Q: What does PET-OMAD-S (machine-learned potential) give for HfInS [P4/nmm, #129]?
A: The cell volume (6 atoms) is 115.9 Å³.

Q: What does LAK give for HfTiS4 [I-4m2, #119]?
A: The cell volume is 274.6 Å³, the number of atoms in the cell is 12 and the volume per atom is 22.88 Å³.

Q: What does r²SCAN give for Pt2SeS [P-4m2, #115]?
A: The unit cell volume is 80.44 Å³, the number of atoms in the cell is 4 and the volume per atom is 20.11 Å³.

Q: What does PBE give for CsCl-type AlRu?
A: The unit cell volume (Z = 1) is 27.08 Å³.

Task: estimate the r²SCAN+rVV10 result for PbN2Br2 [C2/m, #12].
Answer: cell volume 309.9 Å³ and number of formula units Z 2

Q: What does r²SCAN give for inverse spinel MgGa2O4 [Imma, #74]?
A: The conventional cell volume is 282.6 Å³, the number of formula units Z is 4 and the volume per atom is 10.09 Å³.

Q: What does optB88-vdW give for C3Si2 [I41/amd, #141]?
A: The cell volume is 190.4 Å³ and the number of atoms in the cell is 20.

Task: estimate the r²SCAN result for Ti2MoRuN2 [Imm2, #44].
Answer: conventional cell volume 141.9 Å³ and number of formula units Z 2